Mg5ZnS2Te4 (Cm); r2SCAN+rVV10; cell volume V 684.5 Å³; number of formula units Z 2
zinc-blende CdTe (F-43m); PBE+D3; cell volume V (Z = 4) 282.4 Å³